Calculated properties

* stannite Cu$_2$MgSnS$_4$: HSE06 theoretical band-gap energy 1.48 eV [observed: band gap = 1.6 eV]